Simulation summary

tantalum molybdenum gallium carbide Ta2Mo4Ga3C3 (space group C2/c, No. 15) by r2SCAN meta-GGA → density of states at the Fermi level 0.62 per eV per atom
(01-12)-oriented As3Se2 surface (space group R-3m, No. 166) by r2SCAN+rVV10 → γ_surf 0.09 J/m^2
Ta2GaC MAX phase (space group P63/mmc) by r2SCAN meta-GGA → magnetic moment per atom 0.00 μ_B/atom
As2Se2S (space group R-3m, No. 166), free carriers (electrons) by r2SCAN + spin-orbit coupling (remark: The undoped crystal's own electrons and holes change the coefficient by 10 μV/K or more up to 10¹⁸ per cm³ at 600 K and up to 10¹⁹ at 900 K, and the second set's often at heavier doping and lower temperature too. Those values hang on the gap, and on giving electrons and holes the same relaxation time. r2SCAN usually makes a gap too narrow. HSE06 gives these bands a gap of 0.80 eV) → peak relaxation-time-normalized power factor at 300 K with S at least 100 μV K⁻¹ in absolute value 9.0 ×10¹⁰ W/(m K² s), peak relaxation-time-normalized power factor at 600 K with S at least 100 μV K⁻¹ in absolute value 30 ×10¹⁰ W/(m K² s)
CsCu2P (space group I41/amd) by r2SCAN+rVV10 → formation enthalpy -0.23 eV/atom
La4IrSb (space group P21/m), 121Sb Mössbauer spectrum by r2SCAN meta-GGA → Sb IS vs. InSb 1.05 mm/s, quadrupolar coupling constant at the Sb nucleus 3.02 mm/s, electric field gradient Vzz at Sb -6.88 ×10²¹ V/m², Sb-site field-gradient asymmetry parameter 0.26
BaCaMgAsP (space group Cmc21), La on Ca's site by HSE06 hybrid DFT (remark: further charges may be stable) → (1+/0) charge transition level above the VBM 1.29 eV, (1+/0) charge transition level below the CBM 0.02 eV
cesium platinum antimonide Cs2PtSb2 (space group Cmcm, No. 63) by r2SCAN+rVV10 shifted to the HSE06 gap → calculated absorption edge offset above Eg 0.21 eV, direct-transition absorption onset at α = 10 × 10⁴ cm⁻¹ 1.52 eV, linear absorption coefficient (direct transitions, 589 nm) 34 per μm, ideal solar conversion efficiency of a 0.5 micron thick PV cell without phonon-assisted absorption 26.9 %
lanthanum magnesium rhodium silicide La2MgRh3Si4 (space group P-4m2, No. 115) by r2SCAN meta-GGA → lanthanum 5d density of states at the Fermi energy per eV per lanthanum atom 0.66, lanthanum 4f density of states at the Fermi energy per eV per lanthanum atom 0.084, rhodium 4d density of states at the Fermi energy per eV per rhodium atom 0.62, silicon 3p density of states at the Fermi energy per eV per silicon atom 0.50
K5AgO2Se (space group P4/mmm, No. 123) by DFT (PBEsol) → static k value 8.3
magnesium titanium nitride Mg4TiN4 (space group P-1, No. 2), interstitial H (H_i) by r2SCAN with HSE06 band edges → (1+/1-) charge transition level above the VBM 2.05 eV, (1+/1-) charge transition level below the CBM 0.74 eV
Tm2NpO6 (space group P42/mnm) by r2SCAN meta-GGA → V/N 14.1 Å³/atom
magnesium gallium chromium nitride Mg2GaCrN4 (space group Pmn21, No. 31) by r2SCAN meta-GGA → elastic modulus c11 280 GPa, elastic modulus c12 108 GPa, elastic modulus c13 98.6 GPa, elastic modulus c22 262 GPa, elastic modulus c23 108 GPa, elastic modulus c33 237 GPa
strontium copper oxide SrCu2O4 (space group I41/amd, No. 141) by r2SCAN+U → magnetic moment per atom 0.00 μ_B/atom
calcium manganese boride CaMnB4 (space group Cmmm, No. 65) by r2SCAN meta-GGA → V/N 9.7 Å³/atom
potassium yttrium plutonium selenide K3YPu2Se6 (space group C2/m, No. 12) by r2SCAN+rVV10 → hull distance 1 meV/atom, atomization energy per atom 4.47 eV/atom, density 5.47 g cm⁻³, spin-orbit-corrected formation energy per atom -1.896 eV/atom